Computed values

We ran HISS on LaRu2GeAs (I4mm) and found that its calculated bandgap energy is 0.00 eV.

We ran optB86b-vdW on Pt2Se6Ti (P-3m1, No. 164) (at 2 GPa) and found that its calculated bandgap energy is 0.00 eV.

When AsP2Rb2 (Fmmm, No. 69) is calculated with HSE06, the calculated bandgap energy is 1.16 eV.

When AsAuSr (P-6m2, No. 187) is calculated with HSE06, the calculated bandgap energy is 0.00 eV.

When orthorhombic germanium(IV) sulfide is calculated with r2SCAN-L, the calculated bandgap energy is 2.53 eV. When GeS2 (phase not stated) is measured, the band gap is 3.4 eV.

When CrO8VW2 (Cmmm, No. 65) is calculated with HSE06, the calculated bandgap energy is 0.81 eV.

When SbPS2Se2 (P1) is calculated with DD-r2SCANH, the calculated bandgap energy is 1.81 eV.

When O15Sb4Zn5 (P3c1, No. 158) is calculated with HSE06, the calculated bandgap energy is 2.12 eV.

We ran HSE06 on B3 magnesium telluride and found that its calculated bandgap energy is 3.26 eV. When it is measured, the band gap is 3.4 eV (zincblende, direct, low temperature).

When Au2Ni2SbSn (I4mm, No. 107) is calculated with LDA, the calculated bandgap energy is 0.00 eV.

When a (11-20)-oriented surface of Cs3CuRb2Sb2 (R-3m, No. 166) (12.5 Å thick film) is calculated with LDA, the calculated bandgap energy is 0.20 eV.

We ran HSE06 on AlCuF5 (Immm, No. 71) and found that its calculated bandgap energy is 4.29 eV.

When BCCoY (P4/nmm, No. 129) is calculated with r2SCAN, the calculated bandgap energy is 0.00 eV.

We ran HSE06 on Pt2SeTe (R3m, No. 160) and found that its calculated bandgap energy is 0.00 eV.

We ran r2SCAN on CoSc2Zn (Cmcm, No. 63) and found that its calculated bandgap energy is 0.00 eV.

When AsC2Hf4S (P-6m2, No. 187) is calculated with r2SCAN, the calculated bandgap energy is 0.00 eV.

We ran HSE06 on O9Ra3Tl4 (R32, No. 155) and found that its calculated bandgap energy is 0.58 eV.

When tricopper silicide (Cu3Si) (Pmm2, No. 25) is calculated with HSE06, the calculated bandgap energy is 0.00 eV.

When LaPtSbO6 (P312) is calculated with HSE06, the calculated bandgap energy is 4.16 eV.

When SbSe3Te (P-1, No. 2) is calculated with r2SCAN+rVV10, the calculated bandgap energy is 0.13 eV.

We ran r2SCAN0 on HgS8Sb4 (C2/c, No. 15) (geometry optimized at the r²SCAN+rVV10 level) and found that its calculated bandgap energy is 2.52 eV. Experimentally, it has a band gap of 1.6 eV (295 K, p-type).

When NiZn3 (P63/mmc, No. 194) is calculated with r2SCAN, the calculated bandgap energy is 0.00 eV.

We ran HSE06 on (OF2)(SF6) (P-1) and found that its calculated bandgap energy is 6.36 eV.

When InCr2V2Te8 (Imm2) is calculated with HSE06, the calculated bandgap energy is 0.00 eV.

When Cu2O (Pn-3m) is calculated with HISS, the calculated bandgap energy is 2.85 eV. In the lab, it shows a band gap of 2.0 eV (0 K).

When BaSrLuBiO6 (P21) is calculated with HSE06, the calculated bandgap energy is 3.63 eV.

We ran HSE06 on Ag2MgSiTe4 (I-42m, No. 121) and found that its calculated bandgap energy is 1.39 eV.

When CN2OZr4 (P2/m, No. 10) (keeping the Ti4CN2O lattice) is calculated with HSE12s, the calculated bandgap energy is 0.00 eV.

We ran r2SCAN+U on Ba3CrNi2O21P6 (P-1, No. 2) and found that its calculated bandgap energy is 1.45 eV.

We ran HSE06 on LiSrTeBr (R-3m) and found that its calculated bandgap energy is 3.65 eV.

We ran HSEsol on NSc2 (R-3m, No. 166) and found that its calculated bandgap energy is 0.00 eV.

We ran r2SCAN on AgGa2LiSe3Te (P1, No. 1) (keeping the LiAgAl2Se3Te lattice) and found that its calculated bandgap energy is 1.70 eV.